DFT-r2SCAN gives LaCo3Pt2 [P6/mmm, No. 191] an E_form of -0.34 eV atom⁻¹.

r²SCAN+rVV10 predicts that K3Sm2TbTe6 [C2/m, No. 12] has an E_form of -1.67 eV atom⁻¹.

DFT-r2SCAN predicts that Sc5Cu2 [I4/mmm] has an E_form of -0.11 eV atom⁻¹.

DFT-r2SCAN predicts that Hg2Nb2O7 pyrochlore has an E_form of -2.00 eV atom⁻¹.

DFT-r2SCAN gives Mg3Mo2O9 [P21/m, No. 11] an E_form of -2.54 eV atom⁻¹.

DFT-r2SCAN gives Sr3Mg7Pt4 [C2/m, No. 12] an E_form of -0.67 eV atom⁻¹.

rev-vdW-DF2 gives AlB2-type LuB2 [P6/mmm] an E_form of -0.73 eV atom⁻¹.

DFT-r2SCAN gives YCo4Ga [F-43m] an E_form of -0.13 eV atom⁻¹.

DFT-r2SCAN predicts that Ti6FeRh [I4/mmm, No. 139] has an E_form of -0.24 eV atom⁻¹.

DFT-r2SCAN predicts that Cu2MgO4 [Pca21] has an E_form of -1.31 eV atom⁻¹.

DFT-r2SCAN gives InBi [P63/mmc] an E_form of 0.04 eV atom⁻¹.

DFT-HSE06 predicts that ordered Mg0.5Zn0.5Se [Cm, No. 8] has an E_form of -1.13 eV atom⁻¹.

DFT-r2SCAN gives HfTaNb4 [C2/m, No. 12] an E_form of 0.04 eV atom⁻¹.

r²SCAN+rVV10 predicts that LaY4As5 [C2/m, No. 12] has an E_form of -1.82 eV atom⁻¹.

DFT-r2SCAN gives HfSi6C2Ge5 [R3m, No. 160] an E_form of 0.14 eV atom⁻¹.

r²SCAN+rVV10 predicts that RbGdBeTe3 [Cmcm, No. 63] has an E_form of -1.20 eV atom⁻¹.